According to r²SCAN+U, alpha-sodium manganese(III) oxide (at 600 K) has a lattice thermal conductivity of 6.5 W/(m K), an isotopically pure lattice thermal conductivity of 6.5 W/(m K), a lattice thermal conductivity in 100 nm grains of 5.6 W/(m K), a lattice thermal diffusivity of 1.8 mm²/s, an isochoric heat capacity of 3.60 MJ/(m³ K) and a heat capacity weighted anharmonic linewidth percent of frequency of 5.8. At the r²SCAN + SOC level, holes in Ba3In(BO3)3 (space group R-3) (remark: The holes are so heavy that they may hop rather than move in bands, which the calculation assumes) shows a Seebeck coefficient at 300 K (doping 1e+18 per cm³) of 798 μV/K, a Seebeck coefficient at 300 K (doping 1e+19 per cm³) of 600 μV/K, a Seebeck coefficient at 300 K (doping 1e+20 per cm³) of 401 μV/K and a Seebeck coefficient at 300 K (doping 1e+21 per cm³) of 203 μV/K. At the r2SCAN level, ScRh2Si (space group I4/mmm) shows a volume of 14.3 Å³ per atom. At the r2SCAN level, Zn4InAs3 (space group R-3m) shows a unscreened plasma energy of free electrons of 2.40 eV, a least unscreened plasma energy over polarisations of 2.06 eV, a lowest plasmon of 0.62 eV, an interband onset of 0.77 eV, a width of clear window above plasmon of 0.15 eV and a sunlight absorbed by an opaque piece of 57 %. According to r²SCAN+rVV10, amorphous Hf₀.₄₅Al₀.₂₆Zr₀.₂₂Ti₀.₀₇Ox (remark: a learned potential made the glass) has a mean Born charge (Al) of 3.07 e, a mean Born charge (Hf) of 4.98 e, a mean Born charge (O) of -2.38 e, a mean Born charge (Ti) of 4.62 e and a mean Born charge (Zr) of 4.98 e. According to MACE-MPA-0 (machine-learned potential), NbLaMg₂O₆ (space group I4/m) has a volume of 14.2 Å³ per atom. According to r2SCAN, Ga₂CuLiSe₂S₂ (space group C2) (+1.2% biaxial strain in the (010) plane) has a lowest optical phonon at the zone centre (negative if imaginary) of 74.74 cm⁻¹. According to SevenNet-l3i5 (machine-learned potential), FeMo₄Nb₅ (space group P4/mmm) has a lowest optical phonon at the zone centre (negative if imaginary) of 40.90 cm⁻¹.